Computed values

- GeV2O6 (C2/m), temperature: 300: Boltzmann equation in PET-OMat, on a structure that the potential relaxed and DFT didn't mean ratio of phonon linewidth to phonon frequency at 300 K from the Boltzmann equation with MLIP force constants 1.69 %, relative coherence contribution to the lattice thermal conductivity at 300 K (BTE, machine-learned potential) 2.73 %, MLIP-BTE ratio of four-phonon to total scattering for heat-conducting modes at T = 300 K 3.9 %, phonon MFP at 50% of cumulative κ<sub>L</sub> at 300 K from the Boltzmann transport equation with an MLIP 47.6 nm
- ceric molybdate (P2<sub>1</sub>3), temperature: 300: Boltzmann equation in PET-OMat, on a structure that the potential relaxed and DFT didn't mean ratio of phonon linewidth to phonon frequency at 300 K from the Boltzmann equation with MLIP force constants 15.83 %
- ZnHF (Pmn21), temperature: 300: Boltzmann equation in PET-MAD, on a structure that the potential relaxed and DFT didn't mean ratio of phonon linewidth to phonon frequency at 300 K from the Boltzmann equation with MLIP force constants 12.70 %